Computed values

We ran r2SCAN+rVV10 on monoclinic C6H4Br2O (P2_1/c, no. 14) and found that its electric field gradient (EFG) Vzz at oxygen nuclei is 14.6 ×10²¹ V/m², its O-site field-gradient asymmetry parameter is 0.83, its O quadrupolar coupling constant CQ (absolute value) is 9.03 MHz and its highest O NQR frequency is 2.46 MHz.
We ran r2SCAN+rVV10 on C10H10V (P21/c) and found that its electric field gradient (EFG) Vzz at vanadium nuclei is 1.43 ×10²¹ V/m², its V-site field-gradient asymmetry parameter is 0.02, its V quadrupolar coupling constant CQ (absolute value) is 1.80 MHz and its highest V NQR frequency is 0.387 MHz.
We ran r²SCAN on LuAgPb (P-62m) and found that its electric field gradient (EFG) Vzz at lutetium nuclei is -7.12 ×10²¹ V/m², its Lu-site field-gradient asymmetry parameter is 0.99, its Lu quadrupolar coupling constant CQ (absolute value) is 601 MHz, its highest Lu NQR frequency is 115 MHz, its electric field gradient (EFG) Vzz at silver nuclei is -0.69 ×10²¹ V/m² and its Ag-site field-gradient asymmetry parameter is 0.49.
When orthorhombic yttrium copper tin sulfide YCuSnS3 (Pnma, no. 62) is calculated with r²SCAN, the electric field gradient (EFG) Vzz at yttrium nuclei is 5.29 ×10²¹ V/m², the Y-site field-gradient asymmetry parameter is 0.30, the electric field gradient (EFG) Vzz at copper nuclei is -2.02 ×10²¹ V/m², the Cu-site field-gradient asymmetry parameter is 0.45, the Cu quadrupolar coupling constant CQ (absolute value) is 10.8 MHz and the highest Cu NQR frequency is 5.56 MHz.
We ran r²SCAN on tetragonal intermetallic Sr2Zn4GaSn3 (P-4m2, no. 115) and found that its electric field gradient (EFG) Vzz at strontium nuclei is 2.01 ×10²¹ V/m², its Sr-site field-gradient asymmetry parameter is 0.32, its Sr quadrupolar coupling constant CQ (absolute value) is 14.8 MHz, its highest Sr NQR frequency is 2.45 MHz, its electric field gradient (EFG) Vzz at gallium nuclei is -8.47 ×10²¹ V/m² and its Ga-site field-gradient asymmetry parameter is 0.00.
We ran r²SCAN on orthorhombic intermetallic Y3Mg2Rh3Zn (Amm2, no. 38) and found that its electric field gradient (EFG) Vzz at magnesium nuclei is -0.74 ×10²¹ V/m², its Mg-site field-gradient asymmetry parameter is 0.56, its Mg quadrupolar coupling constant CQ (absolute value) is 3.55 MHz, its highest Mg NQR frequency is 1.01 MHz, its electric field gradient (EFG) Vzz at zinc nuclei is 2.69 ×10²¹ V/m² and its Zn-site field-gradient asymmetry parameter is 0.23.
When CaLaPdGa (Amm2) is calculated with r²SCAN, the electric field gradient (EFG) Vzz at calcium nuclei is 0.56 ×10²¹ V/m², the Ca-site field-gradient asymmetry parameter is 0.09, the Ca quadrupolar coupling constant CQ (absolute value) is 0.549 MHz, the highest Ca NQR frequency is 0.118 MHz, the electric field gradient (EFG) Vzz at lanthanum nuclei is 2.51 ×10²¹ V/m² and the La-site field-gradient asymmetry parameter is 0.02.
When cubic calcium plutonium oxide Ca6PuO8 (Fm-3m, no. 225) is calculated with r2SCAN+U, the electric field gradient (EFG) Vzz at calcium nuclei is 1.20 ×10²¹ V/m², the Ca-site field-gradient asymmetry parameter is 0.65, the Ca quadrupolar coupling constant CQ (absolute value) is 1.19 MHz, the highest Ca NQR frequency is 0.243 MHz and the electric field gradient (EFG) Vzz at plutonium nuclei is 0.00 ×10²¹ V/m².
We ran r²SCAN on orthorhombic copper aluminum silicide Cu5Al2Si (Pbam, no. 55) and found that its electric field gradient (EFG) Vzz at aluminum nuclei is -0.51 ×10²¹ V/m², its Al-site field-gradient asymmetry parameter is 0.86, its Al quadrupolar coupling constant CQ (absolute value) is 1.80 MHz, its highest Al NQR frequency is 0.487 MHz, its electric field gradient (EFG) Vzz at silicon nuclei is 1.57 ×10²¹ V/m² and its Si-site field-gradient asymmetry parameter is 0.27.
We ran r²SCAN on monoclinic intermetallic Pd8Cu2Ag (C2/m, no. 12) and found that its electric field gradient (EFG) Vzz at copper nuclei is -0.61 ×10²¹ V/m², its Cu-site field-gradient asymmetry parameter is 0.65, its Cu quadrupolar coupling constant CQ (absolute value) is 3.22 MHz, its highest Cu NQR frequency is 1.72 MHz, its electric field gradient (EFG) Vzz at silver nuclei is -0.90 ×10²¹ V/m² and its Ag-site field-gradient asymmetry parameter is 0.39.
When monoclinic potassium palladium fluoride KPdF5 (C2/c, no. 15) is calculated with r²SCAN, the electric field gradient (EFG) Vzz at potassium nuclei is -1.15 ×10²¹ V/m², the K-site field-gradient asymmetry parameter is 0.53, the K quadrupolar coupling constant CQ (absolute value) is 1.68 MHz and the highest K NQR frequency is 0.878 MHz.
When EuZrF7 (P21) is calculated with r²SCAN, the electric field gradient (EFG) Vzz at zirconium nuclei is 2.04 ×10²¹ V/m², the Zr-site field-gradient asymmetry parameter is 0.71, the Zr quadrupolar coupling constant CQ (absolute value) is 8.68 MHz and the highest Zr NQR frequency is 2.41 MHz.
When CoGaWO6 (P42nm) is calculated with r2SCAN+U, the electric field gradient (EFG) Vzz at cobalt nuclei is -1.49 ×10²¹ V/m², the Co-site field-gradient asymmetry parameter is 0.35, the Co quadrupolar coupling constant CQ (absolute value) is 15.2 MHz, the highest Co NQR frequency is 3.21 MHz, the electric field gradient (EFG) Vzz at gallium nuclei is -0.90 ×10²¹ V/m² and the Ga-site field-gradient asymmetry parameter is 0.97.
When monoclinic calcium bismuth vanadium oxide CaBiVO5 (P2_1/c, no. 14) is calculated with r²SCAN, the electric field gradient (EFG) Vzz at calcium nuclei is -2.26 ×10²¹ V/m², the Ca-site field-gradient asymmetry parameter is 0.44, the Ca quadrupolar coupling constant CQ (absolute value) is 2.23 MHz, the highest Ca NQR frequency is 0.467 MHz, the electric field gradient (EFG) Vzz at bismuth nuclei is -67.0 ×10²¹ V/m² and the Bi-site field-gradient asymmetry parameter is 0.37.
We ran r²SCAN on rhombohedral Zr3In2OF12 (R-3m, no. 166) and found that its electric field gradient (EFG) Vzz at zirconium nuclei is -5.74 ×10²¹ V/m², its Zr-site field-gradient asymmetry parameter is 0.48, its Zr quadrupolar coupling constant CQ (absolute value) is 24.4 MHz, its highest Zr NQR frequency is 7.04 MHz, its electric field gradient (EFG) Vzz at oxygen nuclei is 0.131 ×10²¹ V/m² and its O-site field-gradient asymmetry parameter is 0.00.
We ran r²SCAN on monoclinic LaO2H2I (P2_1/m, no. 11) and found that its electric field gradient (EFG) Vzz at lanthanum nuclei is 13.9 ×10²¹ V/m², its La-site field-gradient asymmetry parameter is 0.27, its La quadrupolar coupling constant CQ (absolute value) is 69.0 MHz, its highest La NQR frequency is 14.7 MHz, its electric field gradient (EFG) Vzz at iodine nuclei is 13.4 ×10²¹ V/m² and its I-site field-gradient asymmetry parameter is 0.21.